We ran r2SCAN on Y4InAlO [Cmcm] and found that its interband ε2 (0.5 eV) is 24, its interband ε2 (0.75 eV) is 37, its interband ε2 (1 eV) is 35, its interband ε2 (1.25 eV) is 36, its interband ε2 (1.5 eV) is 21 and its interband ε2 (2 eV) is 13.
We ran r2SCAN on Ni3Ge2S2 [R-3m] and found that its interband ε2 (3 eV) is 15 and its interband ε2 (5 eV) is 8.3.
When ZrRuB4 [Cmmm] is calculated with r2SCAN, the interband ε2 (0.5 eV) is 40, the interband ε2 (0.75 eV) is 31, the interband ε2 (1 eV) is 30, the interband ε2 (1.25 eV) is 28, the interband ε2 (1.5 eV) is 22 and the interband ε2 (2 eV) is 20.
When Cu3GeSe2S2 [C2] is calculated with r2SCAN, the interband ε2 (0.5 eV) is 21, the interband ε2 (0.75 eV) is 6.3, the interband ε2 (1 eV) is 3.1, the interband ε2 (1.25 eV) is 1.5, the interband ε2 (1.5 eV) is 1.1 and the interband ε2 (2 eV) is 4.6.